Computed values

When Zn2AgY3 (P4/mmm, #123) is calculated with DFT-r2SCAN, the cell volume V (6 atoms) is 138.0 Å³.

We ran SCAN on GaP (P4/mmm, #123) and found that its volume of the conventional unit cell (2 atoms) is 32.08 Å³ and its volume per atom is 16.04 Å³.

We ran r2SCAN+rVV10 on PbHfAlNaO6 (R3, #146) and found that its volume of the unit cell (hexagonal axes, 30 atoms) is 351.9 Å³ and its volume per atom is 11.73 Å³.

When SiSSe (I212121) is calculated with DFT-PBEsol, the unit cell volume (Z = 4) is 283.1 Å³.

We ran DFT-PBEsol on NiCaN (P42/mmc, #131) and found that its conventional cell volume is 85.92 Å³ and its number of formula units Z is 2.

We ran PBE0 on CaLiF3 (R3c, #161) and found that its volume of the conventional unit cell (hexagonal axes, 30 atoms) is 369.9 Å³ and its volume per atom is 12.33 Å³.

We ran DFT-r2SCAN on Zr2CoCuSn2 (P-4m2) and found that its conventional cell volume (Z = 1) is 116.2 Å³.

When La4Y2PSb5 (P-1) is calculated with PET-OMat-S (machine-learned potential), the volume of the unit cell is 383.9 Å³ and the number of atoms in the cell is 12.

When Co3Ti2Sc (P4/mmm, #123) is calculated with DFT-HSE06, the unit cell volume is 81.46 Å³, the number of formula units Z is 1 and the volume per atom is 13.58 Å³.

We ran WC on PbGeI4 (C2/m, #12) and found that its cell volume V is 438.9 Å³ and its number of atoms in the cell is 12.

We ran rev-vdW-DF2 on ordered W0.25Mo0.75Se2 (Pmm2, #25) and found that its unit-cell volume is 247.0 Å³ and its number of atoms in the cell is 12.

When Ba3HfTiMnO9 (P3m1) is calculated with DFT-PBEsol, the cell volume V (15 atoms) is 190.5 Å³.